DFT results

hybrid DFT (HSE06) predicts that Fe4CoSe8 (C2/m) has a magnetic moment of 1.00 μB/atom. hybrid DFT (HSE06) predicts that CaLa4S5 (I4/m) has a calculated energy gap of 0.00 eV.